Simulation summary

CaZnAl6 (P4/mmm) / HSE06 / volume of the conventional unit cell 160.0 Å³ / number of atoms in the cell 8
MgCuZn2O4 (I-42m) / r2SCAN / unit cell volume (16 atoms) 188.3 Å³
NbBrCl3 (C2/m) / r2SCAN+rVV10 / volume of the unit cell (20 atoms) 510.2 Å³ / volume per atom 25.51 Å³
CFN (Pmmn) / HSE06+D3 / unit cell volume (6 atoms) 108.3 Å³